DFT results

amorphous Si4O5N2, Sb on Si's site, mean over sites by HSE (remark: this method missed its lab check in oxides; a learned potential made the glass; HSE06 spreads holes too much in silica) => vertical transition level (+1 → 0) relative to the valence band maximum 3.75 eV, vertical transition level (+1 → 0), depth below the conduction band minimum 1.71 eV, vertical transition level (0 → +1) relative to the valence band maximum 0.10 eV, vertical transition level (0 → +1), depth below the conduction band minimum 5.33 eV, vertical transition level (0 → -1) relative to the valence band maximum 3.78 eV, vertical transition level (0 → -1), depth below the conduction band minimum 1.65 eV
a-Ta2O5, Cl_{O} defect, arithmetic mean over sites by HSE (remark: this method missed its lab check; a learned potential made the glass; only 1 of 6 sites gave a value) => vertical transition level (-1 → 0) relative to the valence band maximum 3.45 eV, vertical transition level (-1 → 0), depth below the conduction band minimum 1.60 eV
a-TiO2, Sn_{Ti} defect, arithmetic mean over sites by HSE (remark: this method missed its lab check; a learned potential made the glass; only 2 of 6 sites gave a value) => vertical transition level (-2 → -1) relative to the valence band maximum 2.36 eV, vertical transition level (-2 → -1), depth below the conduction band minimum 1.89 eV
a-Si2N2O, Br_{N} defect, arithmetic mean over sites by HSE (remark: this method missed its lab check in oxides; a learned potential made the glass; only 1 of 6 sites gave a value) => vertical transition level (0 → +1) relative to the valence band maximum 0.50 eV, vertical transition level (0 → +1), depth below the conduction band minimum 4.12 eV, vertical transition level (0 → -1) relative to the valence band maximum 5.42 eV, vertical transition level (0 → -1), depth below the conduction band minimum -0.80 eV
a-WO3, Re_{W} defect, arithmetic mean over sites by HSE (remark: this method missed its lab check; a learned potential made the glass; only 3 of 6 sites gave a value) => vertical transition level (+1 → 0) relative to the valence band maximum 3.38 eV, vertical transition level (+1 → 0), depth below the conduction band minimum 0.33 eV
a-Y2O3, V_{Y} defect, arithmetic mean over sites by HSE (remark: this method missed its lab check; a learned potential made the glass; only 1 of 5 sites gave a value) => vertical transition level (-1 → -2) relative to the valence band maximum 5.58 eV, vertical transition level (-1 → -2), depth below the conduction band minimum -0.57 eV, vertical transition level (-2 → -1) relative to the valence band maximum 0.08 eV, vertical transition level (-2 → -1), depth below the conduction band minimum 5.14 eV
a-Al2HfO5, Co_{i} defect, arithmetic mean over sites by HSE (remark: this method missed its lab check; a learned potential made the glass; often inside a band) => vertical transition level (+2 → +3) relative to the valence band maximum -0.38 eV, vertical transition level (+2 → +3), depth below the conduction band minimum 6.21 eV
amorphous Ga2O3, N on O's site, mean over sites by HSE (remark: this method missed its lab check; a learned potential made the glass; only 3 of 6 sites gave a value) => vertical transition level (-1 → 0) relative to the valence band maximum 0.81 eV, vertical transition level (-1 → 0), depth below the conduction band minimum 2.95 eV
a-HfO2, Ag_{i} defect, arithmetic mean over sites by HSE (remark: this method missed its lab check; a learned potential made the glass) => vertical transition level (+2 → +1) relative to the valence band maximum 2.04 eV, vertical transition level (+2 → +1), depth below the conduction band minimum 3.58 eV, vertical transition level (0 → +1) relative to the valence band maximum 3.16 eV, vertical transition level (0 → +1), depth below the conduction band minimum 2.45 eV
amorphous La2O3, interstitial Cu, mean over sites by HSE (remark: this method missed its lab check; a learned potential made the glass) => vertical transition level (0 → -1) relative to the valence band maximum 4.44 eV, vertical transition level (0 → -1), depth below the conduction band minimum 0.27 eV, vertical transition level (-1 → 0) relative to the valence band maximum 2.36 eV, vertical transition level (-1 → 0), depth below the conduction band minimum 2.38 eV
amorphous ZrO2, Nb on Zr's site, mean over sites by HSE (remark: this method missed its lab check; a learned potential made the glass; only 1 of 6 sites gave a value) => vertical transition level (0 → -1) relative to the valence band maximum 4.90 eV, vertical transition level (0 → -1), depth below the conduction band minimum 0.34 eV
amorphous As2Se3, holes trapped by the film itself, mean over sites by HSE (remark: this method missed its lab check; a learned potential made the glass; often inside a band) => vertical transition level (+1 → +2) relative to the valence band maximum -0.13 eV, vertical transition level (+1 → +2), depth below the conduction band minimum 2.04 eV
a-La2Si2O7, Cl_{O} defect, arithmetic mean over sites by HSE (remark: this method missed its lab check; a learned potential made the glass; only 2 of 6 sites gave a value) => vertical transition level (-1 → 0) relative to the valence band maximum 2.54 eV, vertical transition level (-1 → 0), depth below the conduction band minimum 3.38 eV
a-Nb2O5, O_{i} defect, arithmetic mean over sites by HSE (remark: this method missed its lab check; a learned potential made the glass) => vertical transition level (+1 → 0) relative to the valence band maximum 3.81 eV, vertical transition level (+1 → 0), depth below the conduction band minimum 0.51 eV, vertical transition level (0 → +1) relative to the valence band maximum -0.01 eV, vertical transition level (0 → +1), depth below the conduction band minimum 4.32 eV, vertical transition level (-1 → -2) relative to the valence band maximum 3.41 eV, vertical transition level (-1 → -2), depth below the conduction band minimum 0.91 eV
amorphous Al2SiO5, Cu on Al's site, mean over sites by HSE (remark: this method missed its lab check; a learned potential made the glass; HSE06 spreads holes too much in silica) => vertical transition level (0 → -1) relative to the valence band maximum 2.95 eV, vertical transition level (0 → -1), depth below the conduction band minimum 2.78 eV, vertical transition level (-2 → -1) relative to the valence band maximum 2.65 eV, vertical transition level (-2 → -1), depth below the conduction band minimum 3.09 eV